Computed values

[r²SCAN] O-terminated diamond(100) contacted by V3Sn: interfacial energy γ = -3.39 J/m2